Formula; Space group; measured; Functional; Result
CdTe; Pmmn, orthorhombic; CdTe (zincblende, F-43m): hole mass 0.66 m_e (77 K); r2SCAN+rVV10; "hole eff. mass (a direction) 0.46 mₑ; hole eff. mass (c direction) 0.65 mₑ; effective hole mass parallel to b 1.0 mₑ"
TlCoSbF6; P3; -; r2SCAN+U; "hole effective mass m_h* in the (001) plane 5.6 mₑ; hole eff. mass (c direction) 35 mₑ"
Ba₂Ag₂AsP; P6̄m2, hexagonal; -; r2SCAN+rVV10; "hole effective mass m_h* in the (001) plane 0.15 mₑ; hole eff. mass (c direction) 0.95 mₑ"
K₂ZnBr₄; P2₁, monoclinic; -; r2SCAN+rVV10; "effective hole mass parallel to b 0.54 mₑ; hole effective mass at 7° from the a axis 6.7 mₑ; effective mass of holes at 7° to the ab-plane normal 24 mₑ"
Cs₃SrAg₂(SCN)₇; I4̄2m, tetragonal; -; r²SCAN; hole effective mass m_h* in the (001) plane 4.3 mₑ
Na₄PbCl₆; Cmcm, orthorhombic; -; r²SCAN; "hole eff. mass (a direction) 1.3 mₑ; effective hole mass parallel to b 3.6 mₑ; hole eff. mass (c direction) 20 mₑ"
CsRbCa₂As₂; P4mm, tetragonal; -; r2SCAN+rVV10; "hole effective mass m_h* in the (001) plane 3.2 mₑ; hole eff. mass (c direction) 0.60 mₑ"
Ba₂AmZrO₆; P4/mmm, tetragonal; -; r²SCAN; hole effective mass m_h* in the (001) plane 0.70 mₑ
Y₃BiRu₄O₁₄; R3̄m, rhombohedral; -; r²SCAN; "hole effective mass m_h* in the (001) plane 4.6 mₑ; hole eff. mass (c direction) 3.5 mₑ"
BaCe₂ZnP₄; Cmcm, orthorhombic; -; r2SCAN+rVV10; "hole eff. mass (c direction) 0.98 mₑ; hole eff. mass (a direction) 2.3 mₑ; effective hole mass parallel to b 4.2 mₑ"
K₂LiTmCl₆; P2₁/c, monoclinic; -; r2SCAN+rVV10; "effective mass of holes at 6° to the ab-plane normal 4.0 mₑ; hole effective mass at 6° from the a axis 5.9 mₑ; effective hole mass parallel to b 6.0 mₑ"
La₂Mo₃O₁₂; C2/c, monoclinic; -; r²SCAN; "effective hole mass 7° away from the [101̄] direction 5.5 mₑ; effective hole mass 20° away from the [101] direction 8.8 mₑ; effective hole mass parallel to b 21 mₑ"